First-principles data

crystal  symmetry  case  method  remark  result
Sc$_2$PtAuGa$_4$  Amm2, orthorhombic  -  r2SCAN meta-GGA  -  average Bader charge of Sc 1.59 e; average Bader charge of Pt -1.70 e; average Bader charge of Au -1.52 e; average Bader charge of Ga 0.01 e
CuGa2AsSe2  I-4m2  O on As's site, in the growth that favours it most  r2SCAN with HSE06 band edges  -  E$_f$(q = -1, E$_F$ = E$_{VBM}$) 2.73 eV; E$_f$(q = -2, E$_F$ = E$_{VBM}$) 4.60 eV
NH$_4$Li$_2$Be$_2$F$_7$  Pnma, orthorhombic  -  r2SCAN shifted to the HSE06 gap  -  direct absorption onset at α = 1 μm⁻¹ 9.81 eV; calculated E$_{onset}$ − E$_g$ 0.20 eV; direct absorption onset at α = 10 μm⁻¹ 10.37 eV; direct optical absorption coefficient α at λ = 589 nm 0.00 per μm; ideal PCE at 0.5 μm absorber thickness (direct transitions only) 0.0 %
Al2SiO5  Pnnm  Si vacancy, in the growth that favours it most  r2SCAN with HSE06 band edges  further charges may be stable  E$_f$(q = +2, E$_F$ = E$_{VBM}$) 3.79 eV; E$_f$(q = +1, E$_F$ = E$_{VBM}$) 4.91 eV; E$_f$(q = 0, E$_F$ = E$_{VBM}$) 7.01 eV; E$_f$(q = -1, E$_F$ = E$_{VBM}$) 10.00 eV; E$_f$(q = -2, E$_F$ = E$_{VBM}$) 13.50 eV; E$_f$(q = -3, E$_F$ = E$_{VBM}$) 17.52 eV
Mg6TiO8  Fm-3m  temperature: 300  Boltzmann equation in the hybrid HSE06  -  average lattice thermal conductivity at 300 K from the Boltzmann transport equation (HSE06) 11.47 W/(m K); κ$_L$ along the lowest-κ$_L$ direction (HSE06, 300 K) 11.5 W/(m K); lattice thermal conductivity anisotropy ratio κ$_{max}$/κ$_{min}$ at 300 K (BTE, HSE06) 1.00; HSE06-BTE average phonon linewidth normalized by frequency at 300 K 1.62 %; relative coherence contribution to the lattice thermal conductivity at 300 K (BTE, HSE06) 6.74 %
CuPt-ordered Ga$_{0.5}$Al$_{0.5}$As  -  -  HSE06 hybrid DFT  -  calculated bandgap energy 1.77 eV
YRh$_2$  P6$_3$/mmc, hexagonal  -  r2SCAN meta-GGA  -  spectral reflectance R(λ) at 450 nm 58 %; spectral reflectance R(λ) at 550 nm 62 %; spectral reflectance R(λ) at 633 nm 62 %; spectral reflectance R(λ) at 650 nm 62 %
Rb$_3$Ca$_2$UO$_6$  C2/m, monoclinic  -  r2SCAN+U  -  net spin moment 0.08 μB/atom
Ni4Pt  Imma  -  r2SCAN with spin–orbit coupling  -  spin magnetization 0.70 T
WAlS4  Cmmm  -  vdW-DF3-opt2  -  calculated bandgap energy 0.00 eV
Ba$_2$ULi$_2$S$_5$  C2/m, monoclinic  -  r2SCAN meta-GGA  -  net spin moment 0.20 μB/atom
Ra$_7$BaPd$_2$Te$_2$  P$\bar{3}$m1, trigonal  -  linear response in r2SCAN  -  EPC constant λ calculated with r2SCAN 0.11
V$_4$ZnAlN$_2$  P$\bar{6}$m2, hexagonal  -  r2SCAN meta-GGA  -  intraband plasma frequency 2.31 eV; √⟨v_F²⟩ 2.50 ×10⁵ m/s; interconnect figure of merit ρλ 25.4 ×10⁻¹⁶ Ω m²; lowest Drude plasma frequency 0.78 eV; maximum plasma frequency 2.77 eV; figure of merit ρλ along the optimal transport axis 17.8 ×10⁻¹⁶ Ω m²
Zr2Sb  I4/mmm  (100) surface, 8.2 Å film  DFT (PBEsol)  -  WF 3.77 eV
CaAgScF$_6$  P4$_2$nm, tetragonal  -  HSE06 hybrid DFT  -  ion-clamped dielectric constant 2.19; RI 1.48; birefringence Δn 0.027; below-gap reflectance 0.037; α$_e$ 9.37 Å³ per formula unit
TlBiTe2  R-3m  (10-14) surface  r2SCAN meta-GGA  -  specific surface energy 0.21 J/m^2